{"compound": "calcium niobium selenide (CaNb3Se6)", "space_group": "P63/mcm, hexagonal", "method": "DFT (r2SCAN)", "ε1 at 633 nm": 16, "absorptive part ε2 of the complex permittivity for 633 nm light": 5.7}
{"compound": "potassium calcium cadmium antimonide (K2CaCdSb2)", "space_group": "P-4m2, tetragonal", "method": "r²SCAN+rVV10", "m* of holes parallel to the (001) plane [m₀]": 0.57}
{"compound": "Nb-Au compound NbAu4", "space_group": "I4/m, tetragonal", "system": "-2.4% uniaxial strain along [001]", "method": "DFT (r2SCAN)", "density of states within about 0.2 eV of the Fermi energy [states/eV per atom]": 0.941, "energy relative to the unstrained structure [meV/atom]": 2.242, "applied uniaxial stress (σ > 0 for tension) [GPa]": -1.240}
{"compound": "PrH2I", "space_group": "R-3m, rhombohedral", "method": "r²SCAN+rVV10 shifted to the HSE06 gap", "ordinary refractive index at 589 nm": 2.62, "nc(589 nm)": 2.46}
{"compound": "aluminum nitride (AlN)", "space_group": "P63/mmc, hexagonal", "method": "DFT (PBEsol)", "lowest optical phonon frequency at Γ (imaginary shown as negative) [cm⁻¹]": 198.3}
{"compound": "La-Zn-In compound La4Zn2In", "space_group": "R-3m, rhombohedral", "method": "DFT (r2SCAN)", "volume [Å³/atom]": 29.8}
{"compound": "SrPd2Sb2", "space_group": "P21/m", "method": "DFT (r2SCAN)", "average Bader volume per Sr atom [Å³]": 19.6, "average Bader volume per Pd atom [Å³]": 22.5, "average Bader volume per Sb atom [Å³]": 26.4}
{"compound": "Ir-Zr-Al compound Ir2ZrAl", "space_group": "I4/mmm, tetragonal", "method": "DFT (r2SCAN)", "5d orbital population per Ir atom (occupied states)": 8.0, "band center ε_5d − EF of occupied Ir states [eV]": -3.29, "4d orbital population per Zr atom (occupied states)": 3.0, "band center ε_4d − EF of occupied Zr states [eV]": -3.67, "3p orbital population per Al atom (occupied states)": 2.3, "band center ε_3p − EF of occupied Al states [eV]": -4.14}
{"compound": "V3BrCl7", "space_group": "Cm, monoclinic", "method": "r²SCAN+U+rVV10 shifted to the HSE06 gap", "calculated blueshift of the absorption onset from the bandgap [eV]": 0.03, "E_onset (direct absorption, α = 10/μm) [eV]": 1.11, "absorption coefficient at 589 nm from direct transitions [per μm]": 0.021, "theoretical maximum power conversion efficiency of a 0.5 μm thick solar cell from direct absorption [%]": 20.6}
{"compound": "Y-Pd-Au-Zn compound Y2Pd3AuZn10", "space_group": "Cm, monoclinic", "method": "PET-MAD-S 1.6 (machine-learned potential)", "formation energy [eV/atom]": -0.44}
{"compound": "scandium nickel nitride (Sc6Ni2N)", "space_group": "P21/c, monoclinic", "method": "DFT (r2SCAN)", "volume [Å³/atom]": 18.0}
{"compound": "SnS2", "space_group": "P-6m2", "method": "DFT (LDA)", "median energy of optical transitions [eV]": 4.949}
{"compound": "Li2ZnBe3B2O8", "space_group": "P-4", "method": "DFT (r2SCAN)", "shear modulus [GPa]": 111, "E [GPa]": 280}
{"compound": "Rb4Tc6S13", "space_group": "C2/c", "method": "r²SCAN shifted to the HSE06 gap", "calculated blueshift of the absorption onset from the bandgap [eV]": 0.19, "E_onset (direct absorption, α = 10/μm) [eV]": 2.05, "absorption coefficient at 589 nm from direct transitions [per μm]": 12, "theoretical maximum power conversion efficiency of a 0.5 μm thick solar cell from direct absorption [%]": 23.6}
{"compound": "Ba3Ta2O8", "space_group": "R-3m", "method": "mBEEF", "remark": "doubtful: it includes the strain energy of another functional's geometry", "formation energy [eV/atom]": -3.29}
{"compound": "Fe-Ni-Rh compound FeNi2Rh", "space_group": "I4/mmm, tetragonal", "method": "r²SCAN + SOC", "Ni orbital moment for magnetization along the c axis [μB]": 0.049, "orbital moment μL of Ni for spins parallel to the a axis [μB]": 0.041}
{"compound": "WMoTeSe3", "space_group": "P-6m2", "method": "hybrid DFT (HSE06)", "calculated min. direct gap [eV]": 1.04, "calculated band-gap energy (incl. SOC) [eV]": 0.85, "calculated direct band gap with SOC [eV]": 0.85}
{"compound": "La2Ir3PdGe4", "space_group": "P-4m2", "method": "DFT (r2SCAN)", "average Bader volume per La atom [Å³]": 20.5, "average Bader volume per Ir atom [Å³]": 22.8, "average Bader volume per Pd atom [Å³]": 18.8, "average Bader volume per Ge atom [Å³]": 15.3}
{"compound": "Ni-Ir-Pt compound Ni4IrPt3", "space_group": "C2/m, monoclinic", "method": "r²SCAN + SOC", "MCA constant [MJ/m³]": 13.4, "anisotropy energy E_ani [meV per magnetic atom]": 1.7, "anisotropy field [T]": 55, "magnetic hardness parameter √(K/(μ₀M_s²))": 6.68, "theoretical maximum energy product [kJ/m³]": 75, "spin magnetization μ₀M [T]": 0.61}
{"compound": "Ba-Pd-Pt-Ga compound Ba2PdPt3Ga4", "space_group": "P-4m2, tetragonal", "method": "DFT (r2SCAN)", "plasma frequency [eV]": 4.11, "root mean square (RMS) electron velocity on the Fermi surface [×10⁵ m/s]": 5.19, "ρ·λ [×10⁻¹⁶ Ω m²]": 15.7, "ωp,min [eV]": 2.43, "largest principal plasma frequency [eV]": 4.73, "resistivity scaling figure of merit ρλ for the best axis [×10⁻¹⁶ Ω m²]": 11.7}
{"compound": "Hg4SSeTe2", "space_group": "I-42m, tetragonal", "system": "-2.4% uniaxial strain along [110]", "method": "hybrid DFT (HSE06)", "volume [Å³/atom]": 31.2}
{"compound": "(112) CoScO3 perovskite surface", "system": "no spin", "method": "DFT (r2SCAN)", "surface energy σ [J/m²]": 1.82}
{"compound": "C8H7SbTe2", "space_group": "P21", "system": "-1.5% biaxial strain in the (001) plane", "method": "r²SCAN+D3(BJ)", "calculated minimum direct energy gap [eV]": 0.740}
{"compound": "Zr2ZnP", "space_group": "P21/m", "method": "DFT (r2SCAN)", "lightness in the CIE L*a*b* color space": 73, "CIE a*": 1, "b*": 2, "C* (CIELAB color)": 2}
{"compound": "barium indium phosphide (Ba3InP3)", "space_group": "Pnma, orthorhombic", "method": "r²SCAN+rVV10", "energy offset between the first and second valence bands [eV]": 0.00}
{"compound": "lithium calcium indium germanide (LiCa2InGe2)", "space_group": "Pnma, orthorhombic", "system": "(101) surface plane, Li-terminated, with LiGe beneath, from the bulk band edges", "method": "hybrid DFT (HSE06)", "surface ionization potential (IP) [eV]": 3.23}
{"compound": "scandium ruthenium nickel silicide (ScRuNiSi2)", "space_group": "I-4m2, tetragonal", "system": "(100) surface plane, 11.5 Å film", "method": "DFT (r2SCAN)", "work function [eV]": 4.49}
{"compound": "PdTeO4", "space_group": "P21/c, monoclinic", "method": "DFT (r2SCAN)", "bulk modulus B0 [GPa]": 163}
{"compound": "potassium lanthanum plutonium bromide (KLaPuBr6)", "space_group": "P-31c, trigonal", "method": "r²SCAN+rVV10", "hull distance [meV/atom]": 70, "cohesive energy Ec [eV/atom]": 3.99, "crystal density [g/cm3]": 4.38, "ΔEf with SOC [eV/atom]": -1.977}
{"compound": "AgInTeSe", "space_group": "Cc", "method": "r²SCAN + SOC", "remark": "The undoped crystal's own electrons and holes change the coefficient by 10 μV/K or more up to 10¹⁸ per cm³ at 600 K and up to 10¹⁹ at 900 K, and the second set's often at heavier doping and lower temperature too. Those values, of which some even have their sign reversed, hang on the gap, and on giving electrons and holes the same relaxation time. r2SCAN usually makes a gap too narrow. HSE06 gives these bands a gap of 0.81 eV", "intrinsic thermopower at 300 K with a scattering rate proportional to the density of states [μV K⁻¹]": -644, "intrinsic thermopower at 600 K with a scattering rate proportional to the density of states [μV K⁻¹]": -314, "intrinsic thermopower at 900 K with a scattering rate proportional to the density of states [μV K⁻¹]": -202}
{"compound": "MgIn2S4", "space_group": "R-3m", "method": "r²SCAN+rVV10 shifted to the HSE06 gap", "calculated blueshift of the absorption onset from the bandgap [eV]": 0.39, "E_onset (direct absorption, α = 10/μm) [eV]": 3.58, "absorption coefficient at 589 nm from direct transitions [per μm]": 0.57, "theoretical maximum power conversion efficiency of a 0.5 μm thick solar cell from direct absorption [%]": 14.9}
{"compound": "calcium nickel molybdenum oxide (Ca2NiMoO6)", "space_group": "P4/mmm, tetragonal", "method": "r²SCAN+U", "crystal density [g/cm3]": 4.67, "formation energy with respect to competing phases [meV/atom]": 173, "density of states at the Fermi level [per eV per atom]": 0.07}